Simulation summary

* Ta<sub>8</sub>AlGaGe<sub>2</sub> (space group P422), +1.2% isotropic strain within the (001) plane: r2SCAN+SOC DOS within ~0.4 eV of E<sub>F</sub> 0.531 states/eV per atom, mean in-plane normal stress in the tension-positive convention 4.670 GPa
* Ag<sub>2</sub>PSe<sub>4</sub> (space group Cmcm): r2SCAN density of states at the Fermi level 0.55 per eV per atom
* CoPd2Se2 (space group Ibam), (110) surface, ending in half a plane of Pd over Se: r2SCAN out-of-plane displacement of outer palladium atoms (positive away from the slab centre) -0.50 angstrom
* Pm-3m SrTiO<sub>3</sub>(100) on top of F-43m ZnS(100), fit 2: r2SCAN+rVV10 with HSE06 band edges band offset VBM(SrTiO<sub>3</sub>) − VBM(ZnS) -0.954 eV, band offset CBM(SrTiO<sub>3</sub>) − CBM(ZnS) -1.02 eV
* Pnma SnSe(100) on top of Pnma LaLuO<sub>3</sub>(111): r2SCAN+rVV10 with HSE06 band edges band offset VBM(SnSe) − VBM(LaLuO<sub>3</sub>) 2.43 eV, band offset CBM(SnSe) − CBM(LaLuO<sub>3</sub>) -3.15 eV
* Ca<sub>6</sub>PdBi<sub>2</sub>(10-10) (space group P-62m), 14.5 Å slab: r2SCAN E<sub>vac</sub> − E<sub>F</sub> 2.84 eV
* MgZnSe<sub>2</sub>(100) (space group Pmn2<sub>1</sub>), 6.1 Å slab: HSE06 calculated smallest direct gap 3.294 eV
* Mg<sub>2</sub>Sc<sub>3</sub>CrS<sub>8</sub> (space group R-3m): r2SCAN average spin moment per Cr atom including induced moments 3 μB
* MnNiPd<sub>3</sub> (space group Cmcm): r2SCAN Mn 3d orbital occupancy per atom 5.5, E<sub>F</sub>-referenced center of mass of the occupied Mn 3d partial DOS -2.86 eV, Ni 3d orbital occupancy per atom 8.7, E<sub>F</sub>-referenced center of mass of the occupied Ni 3d partial DOS -1.88 eV, Pd 4d orbital occupancy per atom 9.4, E<sub>F</sub>-referenced center of mass of the occupied Pd 4d partial DOS -2.92 eV
* Y<sub>3</sub>Te<sub>2</sub>Se (space group I4/mmm): r2SCAN+rVV10 average Bader charge of Y 1.62 e, average Bader charge of Te -1.55 e, average Bader charge of Se -1.78 e
* Sc2Mn3Al (space group R-3m), neutral Mn vacancy, 24-atom cell: HSE06 DOS within ~0.4 eV of E<sub>F</sub> 0.574 states/eV per atom
* CuAu-ordered copper aluminium disulphide: r2SCAN with HSE06 band edges p-type Fermi-level pinning energy relative to the valence band maximum -0.34 eV, n-type doping limit (E<sub>CBM</sub> − E<sub>F</sub>) 1.24 eV
* MnGe<sub>4</sub>Te<sub>5</sub> (space group I4): PET-OMat-S (machine-learned potential) (remark: not the ground state; without LO-TO splitting) highest optical phonon frequency at Γ 143 cm-1
* titanium(II) bromide (TiBr<sub>2</sub>) (space group P-3m1): r2SCAN+U+rVV10 and HSE06 frequency of the most intense IR-active phonon 221 cm-1, intensity of the strongest IR band 226 km/mol, total IR intensity 269 km/mol, highest polar longitudinal optical phonon frequency 257 cm-1
* La<sub>2</sub>SiTe (space group P6<sub>3</sub>/mmc): r2SCAN+rVV10 absorption cross section per unit volume of a small sphere in water from 400 to 700 nm 12 μm²/μm³, absorption cross section per unit volume of a small sphere in water from 700 to 1350 nm 6.1 μm²/μm³
* Sr4Hf3ZrO12 (space group P-1): r2SCAN modulus of elasticity in shear 94.8 GPa, Young's modulus 239 GPa, Poisson's ratio ν 0.26, theoretical density 7.08 g/cm^3, bulk modulus under hydrostatic loading 165 GPa, elastic anisotropy (universal index) 0.03
* Hf<sub>3</sub>S<sub>5</sub> (space group C2/c): r2SCAN+rVV10 net spin moment 0.00 μB per atom
* Ni2SiO4 (space group Fd-3m): LAK bulk modulus K 213 GPa [observed: bulk modulus 216 GPa (γ (spinel), adiabatic, ultrasonic)]
* La<sub>2</sub>IrAuZn<sub>4</sub> (space group Amm2): r2SCAN lightness (L*) 79, redness (a*) 1, CIELAB b* 2, C* (CIELAB color) 2
* LiZn<sub>2</sub>GaS<sub>4</sub> (space group I-42m), pressure: 15 GPa: PBEsol calculated smallest direct gap 2.905 eV
* Mg<sub>6</sub>GeO<sub>8</sub> (space group Fm-3m), +1.6% isotropic strain within the (001) plane: r2SCAN E<sub>strained</sub> − E<sub>unstrained</sub> 4.260 meV atom⁻¹, mean in-plane normal stress in the tension-positive convention 4.536 GPa
* MgYIr<sub>2</sub>Ga<sub>2</sub> (space group P-3m1), -1% isotropic strain within the (0001) plane: MACE-MPA-0 (machine-learned potential) lowest ω<sub>opt</sub>(Γ) (< 0 if imaginary) 28.88 cm-1
* GaAlSe<sub>2</sub> (space group I4/mcm): r2SCAN convex hull distance ΔE<sub>hull</sub> 127 meV atom⁻¹, cohesive energy per atom 3.55 eV atom⁻¹, theoretical density 4.43 g/cm^3
* iron monoxide (FeO) (space group Fm-3m): PBE+U calculated energy band gap 1.63 eV
* Ta<sub>2</sub>Ge (space group I4/mcm): r2SCAN theoretical density 14.37 g/cm^3, energy relative to competing phases 59 meV atom⁻¹, cohesive energy per atom 6.93 eV atom⁻¹, density of states at the Fermi energy 0.59 per eV per atom
* low-cristobalite AlPO4 (space group C2221), holes: r2SCAN + spin-orbit coupling Seebeck coefficient at 900 K and a carrier concentration of 1e+18 cm⁻³ 836 uV/K, Seebeck coefficient at 900 K and a carrier concentration of 1e+19 cm⁻³ 638 uV/K, Seebeck coefficient at 900 K and a carrier concentration of 1e+20 cm⁻³ 440 uV/K, Seebeck coefficient at 900 K and a carrier concentration of 1e+21 cm⁻³ 246 uV/K
* Mg<sub>3</sub>ZnSe<sub>4</sub> (space group P-43m): AM05 lowest ω<sub>opt</sub>(Γ) (< 0 if imaginary) 76.49 cm-1
* MnIr<sub>2</sub>Ga<sub>4</sub> (space group R-3m): r2SCAN theoretical density 11.24 g/cm^3, energy relative to competing phases -41 meV atom⁻¹, cohesive energy per atom 4.60 eV atom⁻¹, density of states at the Fermi energy 0.25 per eV per atom
* MgAg<sub>2</sub>In<sub>2</sub> (space group P-3m1): r2SCAN density of states at the Fermi level 0.20 per eV per atom
* Ca2Ir2Al3 (space group C2/m), neutral Ca vacancy, 28-atom cell: HSE12 DOS within ~0.4 eV of E<sub>F</sub> 0.357 states/eV per atom
* Au<sub>2</sub>Zn (space group I4/mmm): r2SCAN plasma frequency 8.50 eV, root mean square (RMS) electron velocity on the Fermi surface 13.4 ×10⁵ m/s, bulk resistivity × electron mean free path 9.38 ×10⁻¹⁶ Ω m², ω<sub>p</sub>,min 8.45 eV, largest intraband plasma frequency 8.58 eV, best-axis ρλ 9.28 ×10⁻¹⁶ Ω m²
* P41212 SiO2(100) on F-43m SiGe(110): r2SCAN+rVV10 minimum interfacial distance 1.67 angstrom